* La$_{6}$BiAs$_{5}$ (space group C2/m): r²SCAN+rVV10 normalized first moment of the occupied Bi 6p projected density of states about E$_{F}$ -1.39 eV, 4s orbital population per As atom (occupied states) 1.6, normalized first moment of the occupied As 4s projected density of states about E$_{F}$ -9.64 eV, 4p orbital population per As atom (occupied states) 3.9, normalized first moment of the occupied As 4p projected density of states about E$_{F}$ -1.70 eV
* Y5Bi4As (space group I4/mmm): r²SCAN+rVV10 normalized first moment of the occupied As 4s projected density of states about E$_{F}$ -10.53 eV, 4p orbital population per As atom (occupied states) 4.1, normalized first moment of the occupied As 4p projected density of states about E$_{F}$ -2.52 eV
* UCuSb$_{2}$ (space group P2$_{1}$/m): DFT (r2SCAN) normalized first moment of the occupied Sb 5s projected density of states about E$_{F}$ -9.65 eV, 5p orbital population per Sb atom (occupied states) 3.4, normalized first moment of the occupied Sb 5p projected density of states about E$_{F}$ -3.18 eV
* YAgTe2 (space group Amm2): r²SCAN+rVV10 normalized first moment of the occupied Te 5p projected density of states about E$_{F}$ -2.79 eV